Simulation summary

formula  symmetry  method  ΔEf [eV atom⁻¹]
Ca2Bi2Se5  P-3m1  HSE06+D3  -1.25
Sc2PdGa  Pmma  r2SCAN  -0.79
Y2MnNi3Ge4  P-4m2  r2SCAN  -0.68
KAgB2O4  Cm  PBEsol  -1.87
PdHg2  P4/mmm  r2SCAN+rVV10  -0.18
Mg2Pt2ZnSi  Ibam  r2SCAN  -0.66
ZrP2  P4/nmm  r2SCAN  -1.05
La2RhPt3Sb4  P-4m2  r2SCAN  -0.96